First-principles data

PBEsol, with the gap widened to HSE06's run on monoclinic mercury cadmium sulfide (HgCd₂S₃) (space group Cc) finished: ε_∞ (scissor-corrected to the HSE06 gap) = 6.2, static dielectric constant ε_0 with a scissor correction to the HSE06 gap = 12.2
PBEsol, with the gap widened to HSE06's run on orthorhombic barium bromoiodide (space group Pnma) finished: ε_∞ (scissor-corrected to the HSE06 gap) = 3.8, static dielectric constant ε_0 with a scissor correction to the HSE06 gap = 10.2
PBEsol, with the gap widened to HSE06's run on rhombohedral Ge₃Ir₂S₃ (space group R3̄), carriers: holes finished: ε_∞ (scissor-corrected to the HSE06 gap) = 14.4, static dielectric constant ε_0 with a scissor correction to the HSE06 gap = 20.6
PBEsol, with the gap widened to HSE06's run on rhombohedral InSiSe₃ (space group R3̄), carriers: electrons finished: ε_∞ (scissor-corrected to the HSE06 gap) = 8.1, static dielectric constant ε_0 with a scissor correction to the HSE06 gap = 15.0
PBEsol, with the gap widened to HSE06's run on rhombohedral strontium tin oxide (Sr₄SnO₆) (space group R3̄c) finished: ε_∞ (scissor-corrected to the HSE06 gap) = 3.5, static dielectric constant ε_0 with a scissor correction to the HSE06 gap = 17.8